First-principles data

According to r²SCAN, tetragonal W4Pt5Cu (space group P4/mmm) has a total DOS at the Fermi energy calculated with SOC of 0.57 per eV per atom and a cohesive energy Ec including the spin-orbit interaction of 6.19 eV per atom. At the r²SCAN level, tetragonal Hf2CuAu (space group P4mm) shows a total DOS at the Fermi energy calculated with SOC of 0.53 per eV per atom. According to r²SCAN, monoclinic Ba2GaSn2 (space group C2/m) has a total DOS at the Fermi energy calculated with SOC of 0.31 per eV per atom. At the r²SCAN level, orthorhombic RhPd2PtGa2 (space group Pmc2_1) shows a total DOS at the Fermi energy calculated with SOC of 0.38 per eV per atom. According to r²SCAN, orthorhombic Sc5HfCo6 (space group Cmmm) has a total DOS at the Fermi energy calculated with SOC of 0.35 per eV per atom and a cohesive energy Ec including the spin-orbit interaction of 4.82 eV per atom. At the r²SCAN level, hexagonal YV6Sn6 (space group P6/mmm) shows a total DOS at the Fermi energy calculated with SOC of 0.31 per eV per atom. According to r²SCAN, Hf8CoAu2 (space group C2/m) has a total DOS at the Fermi energy calculated with SOC of 0.56 per eV per atom. At the r²SCAN level, monoclinic Au4InGaBi2 (space group P2/m) shows a total DOS at the Fermi energy calculated with SOC of 0.42 per eV per atom. At the r²SCAN+rVV10 level, NiRhBi6 (space group C2/m) shows a total DOS at the Fermi energy calculated with SOC of 0.43 per eV per atom. At the r²SCAN+rVV10 level, monoclinic HfNb2Te6 (space group C2/m) shows a total DOS at the Fermi energy calculated with SOC of 0.28 per eV per atom. At the r²SCAN level, monoclinic Mg4In7Bi (space group C2/m) shows a total DOS at the Fermi energy calculated with SOC of 0.37 per eV per atom. According to r²SCAN, orthorhombic Bi3IrO7 (space group Cmcm) has a total DOS at the Fermi energy calculated with SOC of 0.30 per eV per atom.